{"formula": "SiBr₂F₁₀", "sg": "P2₁/c, #14", "xc": "r2SCAN+rVV10", "electron density-of-states effective mass [m0]": 2.5, "electron effective density of states (Nc) at 300 K [per cm³]": 1e+20, "gap to the next-higher conduction band [eV]": 0.00, "effective hole mass [m0]": 19, "mh* (DOS) [m0]": 22, "effective DOS Nv (T = 300 K) [per cm³]": 2.5e+21}